Computed values

[HSE06] α-quartz SiO2, O(i)–C(Si) pair (remark: C_Si–O_i(-2) is lower with its parts further apart): M_tot (q = -2) = 0 μB
[HSE06] zinc-blende CdTe (F-43m, cubic), V(Cd): M_tot (q = 0) = 0 μB, M_tot (q = -2) = 0 μB
[HSE06] rutile SnO2 (P4_2/mnm, tetragonal), H(i)–V(Sn) pair (remark: v_Sn–H_i can rearrange into a lower defect): M_tot (q = -2) = 1 μB, M_tot (q = -3) = 0 μB
[HSE06] hexagonal La2O3 (P-3m1, trigonal), Y(La)–N(O) pair (remark: the host may rearrange around N_O–Y_La(+3)): M_tot (q = +3) = 2 μB
[HSE06] c-Si, Fe(i)–In(Si) pair: M_tot (q = +1) = 4 μB, M_tot (q = 0) = 3 μB
[HSE06] β-Ga2O3 (C2/m, monoclinic), Zr(Ga)–N(O) pair: M_tot (q = +2) = 0 μB, M_tot (q = +1) = 1 μB, M_tot (q = 0) = 0 μB
[HSE06] GaSb-I, V(Sb)–Te(Sb) pair (remark: Te_Sb–v_Sb(0) can rearrange into a lower defect; the host may rearrange around Te_Sb–v_Sb(0); Te_Sb–v_Sb can rearrange into a lower defect): M_tot (q = 0) = 0 μB
[HSE06] m-HfO2, In(Hf)–Ca(Hf) pair (remark: the host may rearrange around Ca_Hf–In_Hf(-1)): M_tot (q = -1) = 0 μB
[HSE06] sapphire (Al2O3), Y(Al)–Hf(Al) pair: M_tot (q = +1) = 0 μB, M_tot (q = 0) = 1 μB, M_tot (q = -1) = 0 μB
[HSE06] ZnGaInO4 (P2/m, monoclinic), H(i)–Si(Ga) pair, ordered mixed crystal: M_tot (q = +2) = 0 μB
[HSE06] C (Fd-3m), B on C's site next to O on C's site: M_tot (q = +1) = 0 μB, M_tot (q = 0) = 1 μB, M_tot (q = -2) = 1 μB
[HSE06] bixbyite In2O3 (Ia-3), Ga on In's site next to a vacancy of In: M_tot (q = 0) = 1 μB, M_tot (q = -1) = 0 μB, M_tot (q = -3) = 0 μB